First-principles data

## Zr3Pt [Cmcm, orthorhombic]
PET-OMat-S (machine-learned potential) results
formation energy: -0.58 eV/atom

## BaCaF4 [P4/mmm, tetragonal]
r2SCAN meta-GGA results
m_e*: 0.69 m0